1. Si0.4286N0.5714 glass, tin at the silicon position, mean over sites: DFT-HSE06 (remark: this method failed its lab check in oxides; a learned potential made the glass) effective Hubbard correlation energy U of the defect in the -1 charge state -0.47 eV
2. La18.18O63.64Si18.18 glass, sulfur at the oxygen position, mean over sites: DFT-HSE06 (remark: this method failed its lab check; a learned potential made the glass) effective Hubbard correlation energy U of the defect in the +1 charge state -1.10 eV, effective Hubbard correlation energy U of the defect in the 0 charge state 4.17 eV
3. amorphous Ga2O3, S on O's site, mean over sites: DFT-HSE06 (remark: this method failed its lab check; a learned potential made the glass) effective Hubbard correlation energy U of the defect in the +1 charge state -1.39 eV
4. Al25Hf12.5O62.5 glass, germanium at the aluminum position, mean over sites: DFT-HSE06 (remark: this method failed its lab check; a learned potential made the glass) effective Hubbard correlation energy U of the defect in the 0 charge state -0.97 eV
5. Hf16.67O66.67Si16.67 glass, missing oxygen atom, mean over sites: DFT-HSE06 (remark: this method failed its lab check; a learned potential made the glass) effective Hubbard correlation energy U of the defect in the +1 charge state -1.27 eV, effective Hubbard correlation energy U of the defect in the 0 charge state 2.76 eV, effective Hubbard correlation energy U of the defect in the -1 charge state -0.20 eV
6. amorphous AlN, interstitial Co, mean over sites: DFT-HSE06 (remark: this method failed its lab check in oxides; a learned potential made the glass) effective Hubbard correlation energy U of the defect in the +2 charge state 1.77 eV, effective Hubbard correlation energy U of the defect in the +1 charge state 1.64 eV
7. amorphous ZnSnO3, Sn vacancy, mean over sites: DFT-HSE06 (remark: this method failed its lab check; a learned potential made the glass) effective Hubbard correlation energy U of the defect in the -3 charge state -0.47 eV
8. amorphous GeO2, H on O's site, mean over sites: DFT-HSE06 (remark: this method failed its lab check; a learned potential made the glass) effective Hubbard correlation energy U of the defect in the 0 charge state 0.09 eV